Computed values

Within r2SCAN+rVV10, tetragonal Bi2Sc2La2P (I4/mmm) is found to have an interband ε2 (0.5 eV) of 36, an interband ε2 (0.75 eV) of 17, an interband ε2 (1 eV) of 13, an interband ε2 (1.25 eV) of 12, an interband ε2 (1.5 eV) of 10 and an interband ε2 (2 eV) of 9.9.

Within DFT-r2SCAN, tetragonal GaAu2La2 (P4/mbm) is found to have an interband ε2 (0.5 eV) of 65, an interband ε2 (0.75 eV) of 46, an interband ε2 (1 eV) of 41, an interband ε2 (1.25 eV) of 32, an interband ε2 (1.5 eV) of 23 and an interband ε2 (2 eV) of 16.

Within DFT-r2SCAN, tetragonal ZnCo (P4/nmm) is found to have an interband ε2 (0.5 eV) of 30, an interband ε2 (0.75 eV) of 30, an interband ε2 (1 eV) of 30, an interband ε2 (1.25 eV) of 22, an interband ε2 (1.5 eV) of 21 and an interband ε2 (2 eV) of 18.

Within DFT-r2SCAN, hexagonal Ti5GeSb3 (P6_3/mcm) is found to have an interband ε2 (0.5 eV) of 68, an interband ε2 (0.75 eV) of 57, an interband ε2 (1 eV) of 46, an interband ε2 (1.25 eV) of 30, an interband ε2 (1.5 eV) of 21 and an interband ε2 (2 eV) of 16.

Within DFT-r2SCAN, Zr4PdN2 (Cmcm) is found to have an interband ε2 (0.5 eV) of 52, an interband ε2 (0.75 eV) of 40, an interband ε2 (1 eV) of 34, an interband ε2 (1.25 eV) of 27, an interband ε2 (1.5 eV) of 21 and an interband ε2 (2 eV) of 16.

Within DFT-r2SCAN, orthorhombic Sn3GaIn2 (Cmmm) is found to have an interband ε2 (0.5 eV) of 138, an interband ε2 (0.75 eV) of 113, an interband ε2 (1 eV) of 89, an interband ε2 (1.25 eV) of 58, an interband ε2 (1.5 eV) of 37 and an interband ε2 (2 eV) of 22.

trigonal Ni2LaCaAs2 (P-3m1) was studied in DFT-r2SCAN, where its interband ε2 (0.5 eV) equals 41, its interband ε2 (0.75 eV) equals 30, its interband ε2 (1 eV) equals 15, its interband ε2 (1.25 eV) equals 13, its interband ε2 (1.5 eV) equals 9.2 and its interband ε2 (2 eV) equals 13.

monoclinic Ni2LuB2 (C2/c) was studied in DFT-r2SCAN, where its interband ε2 (3 eV) equals 11 and its interband ε2 (5 eV) equals 6.2.

Within DFT-r2SCAN, trigonal GaZn6Mg2 (P-3m1) is found to have an interband ε2 (0.5 eV) of 89, an interband ε2 (0.75 eV) of 63, an interband ε2 (1 eV) of 79, an interband ε2 (1.25 eV) of 64, an interband ε2 (1.5 eV) of 72 and an interband ε2 (2 eV) of 39.

Within DFT-r2SCAN, orthorhombic Zn2MgCa2 (Cmmm) is found to have an interband ε2 (3 eV) of 4.8 and an interband ε2 (5 eV) of 2.8.

tetragonal Mn3Cr (P-4m2) was studied in DFT-r2SCAN, where its interband ε2 (0.5 eV) equals 38, its interband ε2 (0.75 eV) equals 46, its interband ε2 (1 eV) equals 31, its interband ε2 (1.25 eV) equals 24, its interband ε2 (1.5 eV) equals 20 and its interband ε2 (2 eV) equals 18.

Pd7Te3 (C2/m) was studied in DFT-r2SCAN, where its interband ε2 (0.5 eV) equals 74, its interband ε2 (0.75 eV) equals 56, its interband ε2 (1 eV) equals 41, its interband ε2 (1.25 eV) equals 33, its interband ε2 (1.5 eV) equals 24 and its interband ε2 (2 eV) equals 18.